We ran SevenNet-0 (machine-learned potential) on LaInO (space group #129) and found that its unit-cell volume (6 atoms) is 144.0 Å³.
We ran r²SCAN+rVV10 on Li2Tl2SnTe4 (space group #42) and found that its unit-cell volume is 1085 Å³, its number of formula units Z is 4 and its volume per atom is 30.13 Å³.
We ran LDA on Ba4Cu3Ge20 (space group Pm-3n) and found that its unit-cell volume is 1160 Å³, its number of formula units Z is 2 and its volume per atom is 21.48 Å³.
We ran HSE06 on ZnGa2SnN4 (space group #7) and found that its unit-cell volume (16 atoms) is 197.6 Å³.
When Cu8Ga7MoO16 (space group #1) is calculated with r²SCANh, the unit-cell volume is 375.7 Å³, the number of formula units Z is 1 and the volume per atom is 11.74 Å³.
When InGaAl2Sb4 (space group Pmm2) is calculated with PBEsol, the unit-cell volume (8 atoms) is 242.0 Å³.
We ran r2SCAN on V2W2O9 (space group #167) and found that its unit-cell volume (hexagonal axes) is 830.7 Å³, its number of atoms in the cell is 78 and its volume per atom is 10.65 Å³.
We ran PBEsol on VCr3S6 (space group #148) (remark: not the ground state) and found that its unit-cell volume (hexagonal axes, 30 atoms) is 485.8 Å³.
We ran r2SCAN on CuAuIn (space group Imma) and found that its unit-cell volume (12 atoms) is 229.2 Å³.
When BiSb3O9 (space group #11) is calculated with r2SCAN, the unit-cell volume is 330.5 Å³ and the number of formula units Z is 2.
We ran LDA on Hg4ZnTe5 (space group #44) and found that its unit-cell volume is 635.2 Å³ and its number of atoms in the cell is 20.
When Zn2Ti3O8 (space group #166) is calculated with r2SCAN, the unit-cell volume (hexagonal axes, 39 atoms) is 436.8 Å³ and the volume per atom is 11.20 Å³.
We ran r²SCAN+U on Ni2IO6 (space group C2) and found that its unit-cell volume is 188.8 Å³, its number of formula units Z is 2 and its volume per atom is 10.49 Å³.
When 2H-tungsten disulfide is calculated with BEEF-vdW, the unit-cell volume is 117.4 Å³ and the number of formula units Z is 2.
When Zn2HgAsI3 (space group Pm) is calculated with LDA, the unit-cell volume (Z = 1) is 221.9 Å³ and the volume per atom is 31.71 Å³.
When Nb2N3 (space group Pnma) is calculated with r2SCAN, the unit-cell volume is 199.8 Å³, the number of formula units Z is 4 and the volume per atom is 9.990 Å³.
We ran r2SCAN on V3Ru3Rh2 (space group #47) and found that its unit-cell volume is 108.1 Å³ and its number of formula units Z is 1.
When V2NiRh3 (space group #65) is calculated with r2SCAN, the unit-cell volume (Z = 2) is 155.6 Å³.
When chromium vanadate-III is calculated with r²SCAN+rVV10, the unit-cell volume (24 atoms) is 270.7 Å³.
When Th2MgSi2 (space group #127) is calculated with PBEsol, the unit-cell volume is 228.0 Å³ and the number of atoms in the cell is 10.
We ran Vashishta (force field) on wurtzite indium phosphide (space group #186) and found that its unit-cell volume (Z = 2) is 103.4 Å³.
When Sr2TiRuO6 (space group #87) is calculated with PBE, the unit-cell volume (20 atoms) is 244.7 Å³.
We ran SevenNet-0 (machine-learned potential) on Zn2P2O7 (space group C2/c) and found that its unit-cell volume (Z = 4) is 521.2 Å³ and its volume per atom is 11.85 Å³.
When Na2MgZrSe4 (space group #10) is calculated with r2SCAN, the unit-cell volume is 184.5 Å³, the number of atoms in the cell is 8 and the volume per atom is 23.06 Å³.
When K2HfRuO6 (space group #225) is calculated with r2SCAN, the unit-cell volume (40 atoms) is 505.6 Å³ and the volume per atom is 12.64 Å³.
When AgAuGeSe3 (space group #9) is calculated with r2SCAN, the unit-cell volume is 618.5 Å³, the number of formula units Z is 4 and the volume per atom is 25.77 Å³.
We ran PBE on HfNiAl (space group #189) and found that its unit-cell volume is 141.8 Å³ and its number of formula units Z is 3.
When cubic tungsten trioxide is calculated with HSE06, the unit-cell volume (Z = 1) is 54.44 Å³.
When InGaMgS4 (space group #160) is calculated with r2SCAN, the unit-cell volume (hexagonal axes, 21 atoms) is 453.7 Å³.
When La2Pb2SO3Cl2 (space group #6) is calculated with SevenNet-0+D3(BJ) (machine-learned potential), the unit-cell volume is 229.2 Å³ and the number of formula units Z is 1.
We ran r2SCAN on Li2Be2O3 (space group #36) and found that its unit-cell volume (Z = 4) is 205.5 Å³.
When CdHgZn3S5 (space group #160) is calculated with SevenNet-l3i5+D3(BJ) (machine-learned potential), the unit-cell volume (hexagonal axes) is 654.5 Å³ and the number of formula units Z is 3.